Compound; Space group; Method; Result
Y4RuBi intermetallic; #15; DFT (r2SCAN); "mean Bader charge (Y) 1.22 e; mean Bader charge (Ru) -2.80 e; mean Bader charge (Bi) -2.06 e"
Fe8Ir; I4/mmm; DFT (r2SCAN); "mean Bader charge (Fe) 0.13 e; mean Bader charge (Ir) -1.07 e"
ZrTa3V8 intermetallic; #156; DFT (r2SCAN); "mean Bader charge (Zr) 1.15 e; mean Bader charge (Ta) 0.10 e; mean Bader charge (V) -0.18 e"
magnesium zirconium fluoride (MgZr2F10); #15; DFT (r2SCAN); "mean Bader charge (Mg) 1.81 e; mean Bader charge (Zr) 2.91 e; mean Bader charge (F) -0.76 e"
calcium magnesium manganese oxide (CaMg30MnO32); #123; r2SCAN+U; "mean Bader charge (Ca) 1.47 e; mean Bader charge (Mg) 1.74 e; mean Bader charge (Mn) 1.46 e; mean Bader charge (O) -1.73 e"
Y2Zn12Ga5; R-3m; DFT (r2SCAN); "mean Bader charge (Y) 1.61 e; mean Bader charge (Zn) -0.17 e; mean Bader charge (Ga) -0.24 e"
Ca2VN3; Cmc21; DFT (r2SCAN); "mean Bader charge (Ca) 1.48 e; mean Bader charge (V) 1.95 e; mean Bader charge (N) -1.64 e"
LaY2Pt intermetallic; #63; DFT (r2SCAN); "mean Bader charge (La) 0.66 e; mean Bader charge (Y) 1.03 e; mean Bader charge (Pt) -2.72 e"
Zr2PdZn6; P-3m1; DFT (r2SCAN); "mean Bader charge (Zr) 1.43 e; mean Bader charge (Pd) -0.94 e; mean Bader charge (Zn) -0.32 e"
Sr2CaAg intermetallic; #99; DFT (r2SCAN); "mean Bader charge (Sr) 0.67 e; mean Bader charge (Ca) 0.51 e; mean Bader charge (Ag) -1.84 e"
CaAg11Zn; C2/m; DFT (r2SCAN); "mean Bader charge (Ca) 1.47 e; mean Bader charge (Ag) -0.16 e; mean Bader charge (Zn) 0.25 e"
magnesium manganese molybdenum oxide (Mg2MnMoO6); #1; r2SCAN+U; "mean Bader charge (Mg) 1.76 e; mean Bader charge (Mn) 1.82 e; mean Bader charge (Mo) 2.66 e; mean Bader charge (O) -1.33 e"
Sc5Co4In; P4/mmm; DFT (r2SCAN); "mean Bader charge (Sc) 1.42 e; mean Bader charge (Co) -1.50 e; mean Bader charge (In) -1.07 e"
potassium nickel neptunium selenide (KNiNpSe3); #11; r2SCAN+rVV10; "mean Bader charge (K) 0.82 e; mean Bader charge (Ni) 0.43 e; mean Bader charge (Np) 1.82 e; mean Bader charge (Se) -1.02 e"
potassium sodium silver fluoride (KNaAgF6); #5; DFT (r2SCAN); "mean Bader charge (K) 0.92 e; mean Bader charge (Na) 0.91 e; mean Bader charge (Ag) 1.79 e; mean Bader charge (F) -0.60 e"
scandium platinum germanide (Sc5Pt4Ge6); #71; DFT (r2SCAN); "mean Bader charge (Sc) 1.59 e; mean Bader charge (Pt) -1.20 e; mean Bader charge (Ge) -0.52 e"
Y3Zn2Al9; Immm; DFT (r2SCAN); "mean Bader charge (Y) 1.49 e; mean Bader charge (Zn) -1.06 e; mean Bader charge (Al) -0.26 e"
magnesium ruthenium silicide (MgRuSi); #107; DFT (r2SCAN); "mean Bader charge (Mg) 1.60 e; mean Bader charge (Ru) -1.56 e; mean Bader charge (Si) -0.04 e"
RbPaAt6; #12; r2SCAN+rVV10; "mean Bader charge (Rb) 0.86 e; mean Bader charge (Pa) 1.97 e; mean Bader charge (At) -0.47 e"
Ag6AuZn2 intermetallic; #12; DFT (r2SCAN); "mean Bader charge (Ag) -0.04 e; mean Bader charge (Au) -0.54 e; mean Bader charge (Zn) 0.40 e"
lanthanum yttrium telluride (La3YTe6); #14; r2SCAN+rVV10; "mean Bader charge (La) 1.75 e; mean Bader charge (Y) 1.85 e; mean Bader charge (Te) -1.18 e"
Mg2VCo5B2; P4/mbm; DFT (r2SCAN); "mean Bader charge (Mg) 1.62 e; mean Bader charge (V) 0.93 e; mean Bader charge (Co) -0.62 e; mean Bader charge (B) -0.54 e"
MnInO3; P63/mmc; r2SCAN+U; "mean Bader charge (Mn) 1.81 e; mean Bader charge (In) 1.99 e; mean Bader charge (O) -1.27 e"
C17H15N2O2; #9; r2SCAN+rVV10; "mean Bader charge (C) 0.14 e; mean Bader charge (H) 0.08 e; mean Bader charge (O) -0.85 e; mean Bader charge (N) -0.97 e"